Calculations on UB4 [P4/mbm] with r2SCAN meta-GGA yield a C11 of 476 GPa, a C12 of 54.6 GPa, a C13 of 30.0 GPa, a C33 of 479 GPa, a C44 of 168 GPa and a C66 of 178 GPa.